{"compound": "YHfGa6", "space_group": "P4/mmm", "method": "HSE", "unit cell volume [Å³]": 144.8, "number of formula units Z": 1, "volume per atom [Å³]": 18.10}
{"compound": "hexagonal LuZrZn₆ intermetallic", "space_group": "#187", "method": "GGA-PBEsol", "unit cell volume [Å³]": 129.6, "number of formula units Z": 1, "volume per atom [Å³]": 16.20}
{"compound": "rhombohedral Ta₂Co₃Au₂ intermetallic", "space_group": "#166", "method": "r²SCAN", "unit cell volume (hexagonal axes) [Å³]": 315.8, "number of atoms in the cell": 21}
{"compound": "RbNaZnO2", "space_group": "C2/c", "method": "r²SCAN+D3(BJ)", "unit cell volume [Å³]": 307.2, "number of formula units Z": 4}
{"compound": "tetragonal LaAuOSe", "space_group": "#129", "method": "GGA-PBEsol", "unit cell volume [Å³]": 151.7, "number of formula units Z": 2}
{"compound": "CuScS2", "space_group": "P3m1", "method": "r²SCAN+rVV10", "unit cell volume [Å³]": 71.64, "number of atoms in the cell": 4}
{"compound": "Y3BiO4Se2", "space_group": "Amm2", "method": "r²SCAN+rVV10", "unit cell volume [Å³]": 352.1, "number of formula units Z": 2, "volume per atom [Å³]": 17.60}
{"compound": "hexagonal Sc₃Ga₄Ge₂ (scandium gallium germanide)", "space_group": "#189", "method": "PET-MAD-S 1.6 (machine-learned potential)", "unit cell volume [Å³]": 161.4, "number of formula units Z": 1, "volume per atom [Å³]": 17.93}
{"compound": "HfNbN2", "space_group": "P4/mmm", "method": "GGA-PBEsol", "unit cell volume [Å³]": 43.73, "number of atoms in the cell": 4}
{"compound": "tetragonal RbMnO₂ (rubidium manganese oxide)", "space_group": "#122", "method": "r²SCAN+U", "unit cell volume [Å³]": 270.7, "number of formula units Z": 4, "volume per atom [Å³]": 16.92}
{"compound": "chalcopyrite AgTlSe₂", "space_group": "#122", "method": "r²SCAN+SOC", "unit cell volume (16 atoms) [Å³]": 465.6}
{"compound": "tetragonal LaGa₂Sb (lanthanum gallium antimonide)", "space_group": "#123", "method": "MACE-MPA-0 (machine-learned potential)", "unit cell volume (Z = 1) [Å³]": 98.70}
{"compound": "VCr3MnSn", "space_group": "P3m1", "method": "r²SCAN", "unit cell volume [Å³]": 92.46, "number of formula units Z": 1}
{"compound": "orthorhombic Zr₃SeS₅", "space_group": "#62", "method": "r²SCAN+rVV10", "unit cell volume (Z = 4) [Å³]": 841.3, "volume per atom [Å³]": 23.37}
{"compound": "hexagonal titanium aluminide (TiAl)", "space_group": "#187", "method": "EAM (force field)", "unit cell volume (Z = 1) [Å³]": 35.23}
{"compound": "Hf6Fe5Ni", "space_group": "Immm", "method": "r²SCAN", "unit cell volume (24 atoms) [Å³]": 373.7, "volume per atom [Å³]": 15.57}